Computed values

Compound	Symmetry	Method	Result
rocksalt SnSe	Fm-3m	DFT-LDA	cell volume V (8 atoms) 205.0 Å³
GaKS2	C2/c	r2SCAN meta-GGA	cell volume V (Z = 4) 433.9 Å³
CoNiTa	P63/mmc	MACE-MPA-0 (machine-learned potential)	conventional cell volume (6 atoms) 78.30 Å³; volume per atom 13.05 Å³
Fe6Cr2MoMn3	Immm	PET-OMat-S (machine-learned potential)	cell volume V 280.5 Å³; number of atoms in the cell 24
NbLiO3	R3m	MACE-MPA-0 (machine-learned potential)	volume of the conventional unit cell (hexagonal axes, Z = 3) 195.8 Å³; volume per atom 13.06 Å³
Hf2ZrBa3O9	P-3m1	DFT (PBEsol)	cell volume (Z = 1) 216.8 Å³
In4As3N	P-43m	DFT (PBE)	volume of the conventional unit cell (Z = 1) 205.2 Å³
Ga9In2AlN12	Cm	SevenNet-0 (machine-learned potential)	unit cell volume 590.0 Å³; number of formula units Z 2
ZnMgLi2N2	R3m	DFT (PBEsol)	cell volume V (hexagonal axes, 18 atoms) 177.4 Å³
Ga3AlMg4As4O4	P1	r2SCAN meta-GGA	conventional cell volume (16 atoms) 268.8 Å³
SnNbPb2O6	P4mm	rSCAN	cell volume V (Z = 1) 142.6 Å³
HgCuAgSiS4	I-4	PET-MAD-S 1.6 (machine-learned potential)	unit-cell volume (16 atoms) 332.1 Å³